Simulation summary

At the r²SCAN+rVV10 level, orthorhombic ZrCrSb in Pnma, orthorhombic shows a magnetic moment per formula unit of 0.00 μB.